Simulation summary

Within revPBE, FeCoB2 (P21/m) (+4.5% uniaxial strain along [001], other dimensions held) is found to have a density of states within about 0.2 eV of the Fermi level of 0.640 states/eV per atom, a spin polarisation near the Fermi level of -66.12 % and a largest spin moment on one atom of 1.216 μB.
L12 Al3Sc was studied in LDA, where its density of states within about 0.2 eV of the Fermi level equals 0.318 states/eV per atom and its mean Fermi velocity equals 7.453 10⁵ m/s.
tetragonal Zr3CN2 (I4/mmm) was studied in rev-vdW-DF2, where its density of states within about 0.2 eV of the Fermi level equals 0.276 states/eV per atom.
CsCl-type AlCo (+2.25% uniaxial strain along [110], other dimensions held) was studied in r²SCAN, where its density of states within about 0.2 eV of the Fermi level equals 0.365 states/eV per atom, its Drude plasma energy (mean over directions) equals 3.738 eV, its resistivity times mean free path, ρλ (mean over directions) equals 20.12 10⁻¹⁶ Ω m², its energy relative to the unstrained cell equals 6.909 meV/atom and its uniaxial stress, positive in tension equals 8.382 GPa.
Within PBEsol, WMoCSi (P3m1) is found to have a density of states within about 0.2 eV of the Fermi level of 0.344 states/eV per atom, a mean Fermi velocity of 4.411 10⁵ m/s, a shear modulus (Hill average) of 172.9 GPa, a Young's modulus (Hill average) of 432.0 GPa, an elastic constant C11 of 450.2 GPa and an elastic constant C12 of 178.0 GPa.
NbGa3 (I4/mmm) (on the lattice of NbAl3) was studied in PBEsol, where its density of states within about 0.2 eV of the Fermi level equals 0.161 states/eV per atom, its mean Fermi velocity equals 3.395 10⁵ m/s, its Drude plasma energy (mean over directions) equals 2.170 eV, its Drude plasma energy (in the basal plane) equals 2.093 eV, its Drude plasma energy (along c) equals 2.316 eV and its resistivity times mean free path, ρλ (mean over directions) equals 48.40 10⁻¹⁶ Ω m².
Within LDA, a nanosheet of HfSTe (two layers, turned 180°, S over Te) is found to have a density of states within about 0.2 eV of the Fermi level of 0.236 states/eV per atom.
NaTl-type ZnLi (Fd-3m) was studied in PBEsol, where its density of states within about 0.2 eV of the Fermi level equals 0.305 states/eV per atom, its mean Fermi velocity equals 10.14 10⁵ m/s, its shear modulus (Hill average) equals 30.26 GPa, its Young's modulus (Hill average) equals 75.11 GPa, its elastic constant C11 equals 65.90 GPa and its elastic constant C12 equals 39.52 GPa.
A (110)-oriented surface of orthorhombic TiGeSi (F222) (4.3 Å film) was studied in PBE (remark: doubtful), where its density of states within about 0.2 eV of the Fermi level equals 0.476 states/eV per atom.
RuCoNi2 (C2/m) was studied in LAK, where its density of states within about 0.2 eV of the Fermi level equals 1.369 states/eV per atom and its mean Fermi velocity equals 2.552 10⁵ m/s.
Within PBE, CuAl (Pmmn) is found to have a density of states within about 0.2 eV of the Fermi level of 0.266 states/eV per atom and a mean Fermi velocity of 8.229 10⁵ m/s.
tetragonal AlRuTi (I4mm) was studied in PBEsol, where its density of states within about 0.2 eV of the Fermi level equals 0.988 states/eV per atom, its mean Fermi velocity equals 1.891 10⁵ m/s, its spin polarisation near the Fermi level equals -2.91 %, its shear modulus (Hill average) equals 79.71 GPa, its Young's modulus (Hill average) equals 207.6 GPa and its elastic constant C11 equals 281.0 GPa.
Within PW91, diamond-cubic Ge (Fd-3m) (+0.75% biaxial strain in the (001) plane) (remark: doubtful) is found to have a density of states within about 0.2 eV of the Fermi level of 0.031 states/eV per atom.
Within LDA, CdSeO3 (R-3c) is found to have a density of states within about 0.2 eV of the Fermi level of 0.613 states/eV per atom.
WMoC (I-4m2) was studied in WC, where its density of states within about 0.2 eV of the Fermi level equals 0.403 states/eV per atom.
NbZrN2 (P-6m2) was studied in r²SCAN, where its density of states within about 0.2 eV of the Fermi level equals 0.375 states/eV per atom, its Drude plasma energy (mean over directions) equals 4.155 eV, its Drude plasma energy (in the basal plane) equals 3.439 eV, its Drude plasma energy (along c) equals 5.305 eV, its resistivity times mean free path, ρλ (mean over directions) equals 13.50 10⁻¹⁶ Ω m² and its resistivity times mean free path, ρλ (in the basal plane) equals 19.26 10⁻¹⁶ Ω m².
Within PBE, AgSbTe2 (R-3m) (remark: doubtful) is found to have a density of states within about 0.2 eV of the Fermi level of 0.249 states/eV per atom.
HfTaNb2C4 (P4/mmm) was studied in PBEsol, where its density of states within about 0.2 eV of the Fermi level equals 0.309 states/eV per atom, its shear modulus (Hill average) equals 220.1 GPa, its Young's modulus (Hill average) equals 533.8 GPa, its elastic constant C11 equals 692.7 GPa, its elastic constant C12 equals 118.8 GPa and its elastic constant C13 equals 117.7 GPa.
rock-salt ScAs (+1.2% biaxial strain in the (001) plane) was studied in PBE, where its density of states within about 0.2 eV of the Fermi level equals 0.136 states/eV per atom, its Drude plasma energy (mean over directions) equals 2.994 eV, its Drude plasma energy (in the basal plane) equals 2.963 eV, its Drude plasma energy (along c) equals 3.054 eV, its resistivity times mean free path, ρλ (mean over directions) equals 40.12 10⁻¹⁶ Ω m² and its resistivity times mean free path, ρλ (in the basal plane) equals 40.78 10⁻¹⁶ Ω m².
Within PBE+D3(BJ), β-Sn is found to have a density of states within about 0.2 eV of the Fermi level of 0.472 states/eV per atom and a mean Fermi velocity of 12.83 10⁵ m/s.
Within PBEsol, CsCl-type AuMg is found to have a density of states within about 0.2 eV of the Fermi level of 0.272 states/eV per atom, a mean Fermi velocity of 13.03 10⁵ m/s, a Drude plasma energy (mean over directions) of 8.812 eV and a resistivity times mean free path, ρλ (mean over directions) of 8.780 10⁻¹⁶ Ω m².
Within PBEsol, trigonal In2NP (P3m1) is found to have a density of states within about 0.2 eV of the Fermi level of 0.130 states/eV per atom, a shear modulus (Hill average) of 30.91 GPa, a Young's modulus (Hill average) of 82.84 GPa, an elastic constant C11 of 124.3 GPa, an elastic constant C12 of 67.41 GPa and an elastic constant C13 of 56.73 GPa.
Within PBEsol, a (11-20)-oriented surface of trigonal Ge3C (P3m1) (5.4 Å film) is found to have a density of states within about 0.2 eV of the Fermi level of 0.582 states/eV per atom.
Within PBEsol, orthorhombic CuZn (Pmma) (on the lattice of AlCu) is found to have a density of states within about 0.2 eV of the Fermi level of 0.297 states/eV per atom, a Drude plasma energy (mean over directions) of 9.097 eV and a resistivity times mean free path, ρλ (mean over directions) of 7.372 10⁻¹⁶ Ω m².
Within LDA+SOC, trigonal AlCuNi (P3m1) is found to have a density of states within about 0.2 eV of the Fermi level of 0.519 states/eV per atom and a mean Fermi velocity of 5.003 10⁵ m/s.
L21 Zn2AgAu was studied in PBEsol, where its density of states within about 0.2 eV of the Fermi level equals 0.235 states/eV per atom, its mean Fermi velocity equals 14.30 10⁵ m/s, its shear modulus (Hill average) equals 26.48 GPa, its Young's modulus (Hill average) equals 74.40 GPa, its elastic constant C11 equals 137.5 GPa and its elastic constant C12 equals 126.6 GPa.
Within r²SCAN, hcp Re is found to have a density of states within about 0.2 eV of the Fermi level of 0.743 states/eV per atom, a Drude plasma energy (mean over directions) of 7.616 eV, a Drude plasma energy (in the basal plane) of 6.949 eV, a Drude plasma energy (along c) of 8.800 eV, a resistivity times mean free path, ρλ (mean over directions) of 6.077 10⁻¹⁶ Ω m² and a resistivity times mean free path, ρλ (in the basal plane) of 7.273 10⁻¹⁶ Ω m².
hexagonal Cu6RhAl (P-6m2) was studied in PBE, where its density of states within about 0.2 eV of the Fermi level equals 0.384 states/eV per atom.
Within RPBE, rhombohedral SnP3 (R-3m) is found to have a density of states within about 0.2 eV of the Fermi level of 0.238 states/eV per atom.
Within r²SCAN, orthorhombic MoW2RuC4 (Pmm2) (on the lattice of TaW2MoC4) is found to have a density of states within about 0.2 eV of the Fermi level of 0.383 states/eV per atom.
α-Ca was studied in vdW-DF, where its density of states within about 0.2 eV of the Fermi level equals 1.206 states/eV per atom, its Drude plasma energy (mean over directions) equals 4.395 eV and its resistivity times mean free path, ρλ (mean over directions) equals 12.01 10⁻¹⁶ Ω m².
The (110) surface of Ta (Im-3m) (20.9 Å film) was studied in PBEsol, where its density of states within about 0.2 eV of the Fermi level equals 1.302 states/eV per atom.